Computed values

Crystal  Space group  Method  Remark  Total magnetic moment [μB/formula unit]
V₃O₇ (trivanadium heptaoxide)  #139  r²SCAN  the magnetic order is undecided  0.99
SmNiRuGe2  I-4m2  PBEsol+U  another spin order may be lower  6.03
pyroxene CaZnGe₂O₆  -  HSEsol  -  0.00
TaBeB (tantalum beryllium boride)  #12  r²SCAN  -  0.00